PBEsol+DMFT gives intermetallic MnGa [P213] a largest lasting moment of a d shell in the paramagnet of 2.911 μB and a largest instantaneous moment of a d shell of 3.229 μB.